We ran r2SCAN+U+rVV10 on Ti7Br16 [P21/c] and found that its electron effective mass m_e* along the b direction is 25 m0 and its conduction-band effective mass at 7° from the a axis is 32 m0. We ran r2SCAN+rVV10 on Cs2MgBr4 [P21/m] and found that its electron effective mass along a direction 18° from [10−1] is 0.36 m0, its electron effective mass m_e* along the b direction is 0.37 m0 and its electron effective mass along a direction 3° from [101] is 0.38 m0. When Pu2ScTl3Se6 [C2/m] is calculated with r2SCAN+rVV10, the electron effective mass m_e* along the b direction is 26 m0. When ordered CdSnSb0.5P1.5 [C2] is calculated with r2SCAN+rVV10, the conduction-band effective mass 10° off the bc-plane normal is 0.055 m0, the electron effective mass m_e* along the b direction is 0.061 m0 and the electron effective mass along a direction 10° from [001] is 0.069 m0. We ran r2SCAN+U on UScO4 [P2_1/c] and found that its effective mass of electrons at an angle of 4° to the normal of the ab plane is 1.8 m0, its electron effective mass m_e* along the b direction is 2.9 m0 and its conduction-band effective mass at 4° from the a axis is 6.1 m0. We ran r2SCAN+rVV10 on BaAg2SiSe2S2 [C2] and found that its electron effective mass m_e* along the b direction is 0.19 m0, its electron effective mass along a direction 7° from [001] is 0.26 m0 and its conduction-band effective mass 7° off the bc-plane normal is 0.41 m0. We ran r2SCAN+U on grattarolaite (Fe3O7P) [R3m] and found that its ab-plane effective electron mass is 26 m0 and its effective electron mass in the c direction is 26 m0. When K3TeF7 [Cm] is calculated with r2SCAN meta-GGA, the electron effective mass along a direction 6° from [001] is 1.2 m0, the electron effective mass m_e* along the b direction is 3.4 m0 and the conduction-band effective mass 6° off the bc-plane normal is 7.0 m0. When fluor-topaz (Al2SiO4F2) is calculated with r2SCAN meta-GGA, the electron effective mass m_e* along the b direction is 0.46 m0, the effective electron mass in the c direction is 0.46 m0 and the electron m* (∥ a) is 0.47 m0. We ran r2SCAN meta-GGA on K2PO4 [P21/c] and found that its conduction-band effective mass at 11° from the a axis is 16 m0, its effective mass of electrons at an angle of 11° to the normal of the ab plane is 34 m0 and its electron effective mass m_e* along the b direction is 40 m0. When Ni6OF11 [Amm2] is calculated with r2SCAN+U, the electron m* (∥ a) is 4.4 m0 and the electron effective mass m_e* along the b direction is 7.4 m0. We ran r2SCAN meta-GGA on In2MgF8 [C2/m] and found that its electron effective mass along a direction 4° from [10−1] is 0.49 m0, its electron effective mass m_e* along the b direction is 0.50 m0 and its effective mass of electrons at an angle of 21° to the normal of the ab plane is 0.57 m0. When Cs2Mg3GeAs4 [C222] is calculated with r2SCAN+rVV10, the electron m* (∥ a) is 0.31 m0, the effective electron mass in the c direction is 0.34 m0 and the electron effective mass m_e* along the b direction is 3.0 m0. When orthorhombic perovskite GaHoO3 is calculated with r2SCAN meta-GGA, the electron m* (∥ a) is 0.40 m0, the effective electron mass in the c direction is 0.46 m0 and the electron effective mass m_e* along the b direction is 0.49 m0. When SrHfO3 [P4mm] is calculated with r2SCAN meta-GGA, the ab-plane effective electron mass is 0.54 m0 and the effective electron mass in the c direction is 0.72 m0. When AcCr3B4O12 [R32] is calculated with r2SCAN+U, the ab-plane effective electron mass is 4.0 m0 and the effective electron mass in the c direction is 16 m0. We ran r2SCAN meta-GGA on Li4CdGe2S7 [Cc] and found that its conduction-band effective mass 19° off the bc-plane normal is 0.62 m0, its electron effective mass m_e* along the b direction is 0.75 m0 and its electron effective mass along a direction 19° from [001] is 0.94 m0. We ran r2SCAN meta-GGA on TlBa2AcF8 [I-4m2] and found that its ab-plane effective electron mass is 1.0 m0 and its effective electron mass in the c direction is 20 m0. We ran r2SCAN meta-GGA on RbNaYF5 [C2/c] and found that its electron effective mass along a direction 7° from [10−1] is 0.58 m0, its electron effective mass m_e* along the b direction is 0.62 m0 and its electron effective mass along a direction 14° from [101] is 0.63 m0. We ran r2SCAN+rVV10 on TcTlKBr6 [P-31c] and found that its ab-plane effective electron mass is 6.1 m0 and its effective electron mass in the c direction is 17 m0. We ran r2SCAN+rVV10 on SnZrSe2S2 [Pmn2_1] and found that its electron effective mass m_e* along the b direction is 0.32 m0, its electron m* (∥ a) is 0.47 m0 and its effective electron mass in the c direction is 5.3 m0. We ran r2SCAN+rVV10 on C2H6N4NaO4P [C2/c] and found that its electron effective mass along a direction 7° from [001] is 1.1 m0, its conduction-band effective mass 7° off the bc-plane normal is 1.7 m0 and its electron effective mass m_e* along the b direction is 4.6 m0. When CrBa2RbBr8 [P2/m] is calculated with r2SCAN+U+rVV10, the effective electron mass in the c direction is 33 m0. We ran r2SCAN meta-GGA on InLiAs [P-3m1] and found that its ab-plane effective electron mass is 0.096 m0 and its effective electron mass in the c direction is 0.045 m0. When PtRb2BrCl3 [Amm2] is calculated with r2SCAN+rVV10, the effective electron mass in the c direction is 0.57 m0, the electron effective mass m_e* along the b direction is 0.70 m0 and the electron m* (∥ a) is 7.1 m0. When (NH4)2MoF6 [P-3m1] is calculated with r2SCAN+U+rVV10, the ab-plane effective electron mass is 18 m0 and the effective electron mass in the c direction is 5.9 m0. When ordered Cs0.5K0.5BBr4 [P-3] is calculated with r2SCAN+rVV10, the ab-plane effective electron mass is 1.6 m0 and the effective electron mass in the c direction is 1.7 m0. We ran r2SCAN+rVV10 on C10H7BrN2O2 [P-1] and found that its conduction-band effective mass at 11° from the a axis is 2.5 m0 and its electron effective mass at 8° from the b axis is 6.0 m0. When ordered RbIn0.5Ga0.5F3 [R-3] is calculated with r2SCAN meta-GGA, the ab-plane effective electron mass is 0.78 m0 and the effective electron mass in the c direction is 1.8 m0. When Na3BiO(OH)4·2H2O [P-1] is calculated with r2SCAN+rVV10, the electron effective mass along a direction 17° from [110] is 1.2 m0, the electron effective mass along a direction 21° from [001] is 2.0 m0 and the electron effective mass at 25° from the normal to the ac plane is 3.2 m0. We ran r2SCAN meta-GGA on Pr4B4O11F2 [C2/c] and found that its electron effective mass along a direction 18° from [101] is 1.7 m0, its electron effective mass along a direction 17° from [10−1] is 4.7 m0 and its electron effective mass m_e* along the b direction is 5.5 m0. We ran r2SCAN+U+rVV10 on NiFrBr3 [P6_3/mmc] and found that its ab-plane effective electron mass is 6.5 m0 and its effective electron mass in the c direction is 14 m0.